{"compound": "YbCoGe2", "space_group": "Cmcm", "method": "DFT-r2SCAN", "vibrational entropy (50 K) [J/(mol K)]": 20.0, "vibrational entropy (100 K) [J/(mol K)]": 56.4, "vibrational entropy (200 K) [J/(mol K)]": 111.6, "vibrational entropy (298 K) [J/(mol K)]": 148.0, "vibrational entropy (600 K) [J/(mol K)]": 215.6, "vibrational entropy (1000 K) [J/(mol K)]": 266.4}